First-principles data

neodymium cobalt boride NdCo2B2 (I4/mmm), (101) surface plane, top layer B, then Co; r²SCAN; outer atoms move out from slab middle (B): -0.13 Å
wolframite InTaO4 (P2/c), Ti on Ta's site; r²SCAN with HSE06 band edges; zero phonon line (electron capture at charge 0): 4.19 eV
Y2Fe2Si2C (C2/m); r²SCAN; states at the Fermi level per eV per atom of its element (Y 4d): 0.32; states at the Fermi level per eV per atom of its element (Fe 3d): 0.53; states at the Fermi level per eV per atom of its element (Si 3p): 0.13; states at the Fermi level per eV per atom of its element (C 2p): 0.080
cubic ZrN(100)/hexagonal V2AlC(0001); r²SCAN+rVV10; work of separation: 2.80 J/m²; shortest distance across: 2.07 Å; contact potential: -2.68 eV
Ba2MgC6O6N6 (R-3), V_N; DD-RSH-CAM (remark: further charges may be stable); transition level above valence band (+1/0): 4.12 eV; transition level below conduction band (+1/0): 3.24 eV; transition level above valence band (0/-1): 5.14 eV; transition level below conduction band (0/-1): 2.22 eV
Cu(IO3)2 (P21); r²SCAN+U; highest vibration at Γ, without the longitudinal shift: 803 cm⁻¹; share of the strongest infrared line in the strength of all: 23 %; strength of the strongest infrared line: 1304 km/mol per formula unit; strength per volume of all the infrared lines: 42.72 km/mol per Å³
cesium manganese oxide CsMnO2 (C2/c); r²SCAN+U; energy above hull: 59 meV/atom; density: 3.87 g/cm³
Eu-Mg-Zn-Al compound EuMgZnAl (F-43m), at 1.5 GPa; MACE-MPA-0 (machine-learned potential); lowest optical phonon at the zone centre (negative if imaginary): 116.3 cm⁻¹
Zn2TeSe (R3m); r²SCAN+rVV10; vibrational free energy (50 K): 25 meV/atom; vibrational free energy (100 K): 20 meV/atom; vibrational free energy (200 K): -4 meV/atom; vibrational free energy (298 K): -38 meV/atom; vibrational free energy (600 K): -188 meV/atom; vibrational free energy (1000 K): -447 meV/atom
AlPO4 (C2); r²SCAN; elastic constant (C11): 19.5 GPa; elastic constant (C12): 5.9 GPa; elastic constant (C13): 4.6 GPa; elastic constant (C22): 44.2 GPa; elastic constant (C23): -6.0 GPa; elastic constant (C33): 31.7 GPa
barium aluminum germanide Ba2Al7Ge (P-4m2); r²SCAN; resistivity times mean free path along worst axis: 130 ×10⁻¹⁶ Ω m²
Zr-Al-Sn compound Zr6AlSn (P4/mmm); r²SCAN; volume: 21.6 Å³ per atom
PrTlTe2 (R-3m); r²SCAN; volume: 37.1 Å³ per atom
WPd4Pt4 (I4/mmm); r²SCAN; nearest neighbours (Pt–Pt): 2.69 Å; nearest neighbours (W–Pt): 2.73 Å; nearest neighbours (W–Pd): 2.74 Å
AuCu2Al (F-43m); GGA-PBEsol; volume: 13.6 Å³ per atom
Pb5Se2Te3 (Immm); HLE16; computed widest gap near the Fermi level: 1.446 eV; computed gap between filled and empty levels: 1.446 eV